Computed values

When Ni3Al (space group Fm-3m) is calculated with PET-OMat-S (machine-learned potential), the conventional cell volume (Z = 4) is 180.8 Å³.
We ran DFT (r2SCAN) on rock-salt scandium monophosphide (space group Fm-3m) and found that its conventional cell volume is 150.5 Å³ and its number of atoms in the cell is 8.
We ran r²SCAN+rVV10 on Br4Cl4Mn3 (space group C2/m) and found that its conventional cell volume is 555.7 Å³ and its number of atoms in the cell is 22.
We ran DFT-PBE on Ag3CuIn8 (space group C222) and found that its conventional cell volume (Z = 2) is 543.7 Å³.
We ran N12 on GaLaZn (space group Imm2) and found that its conventional cell volume (12 atoms) is 261.2 Å³.
When AuBiCuSn (space group P3m1) is calculated with MACE-MPA-0 (machine-learned potential), the conventional cell volume (4 atoms) is 91.31 Å³.
When NaLi2Lu3S6 (space group C2/m) is calculated with r²SCAN+D4, the conventional cell volume is 479.2 Å³ and the number of atoms in the cell is 24.
When Bi2S2Se (space group P-3m1) is calculated with PBE+D3(BJ), the conventional cell volume (5 atoms) is 166.1 Å³.
We ran DFT (r2SCAN) on ScNb2VB4 (space group Amm2) and found that its conventional cell volume is 178.4 Å³ and its number of formula units Z is 2.
We ran DFT (r2SCAN) on Zn4TiGe2SiN8 (space group P21) and found that its conventional cell volume (32 atoms) is 360.3 Å³ and its volume per atom is 11.26 Å³.
When Zr2S (space group P-3m1) is calculated with hybrid DFT (HSE06), the conventional cell volume (3 atoms) is 60.06 Å³.
When F8GdLaLi2 (space group I-4) is calculated with DFT (r2SCAN), the conventional cell volume (Z = 2) is 312.7 Å³.
We ran r²SCAN+rVV10 on CCu (space group P-3m1) and found that its conventional cell volume (Z = 40) is 800.8 Å³.
We ran DFT-PBEsol on Al6AuCuLa2 (space group P4mm) and found that its conventional cell volume (10 atoms) is 198.3 Å³.
When Ba2Ga (space group Pnma) is calculated with DFT (r2SCAN), the conventional cell volume is 489.2 Å³ and the number of atoms in the cell is 12.
When KNaO4Sc2 (space group R-3m) is calculated with DFT-PBEsol, the conventional cell volume (hexagonal axes) is 299.5 Å³, the number of formula units Z is 3 and the volume per atom is 12.48 Å³.